Calculated properties

* SiAs2Te4 (space group R-3m): r²SCAN+rVV10 plasmonic quality factor −ε_1/ε_2 at 633 nm 0.17, total solar absorptance of an opaque surface 26 %, luminous transmittance T_lum for a 10 nm thin film 7 %, spectral width of the indefinite-permittivity range 0.00 eV, mean imaginary part of the interband dielectric function from 800 to 2500 nm 86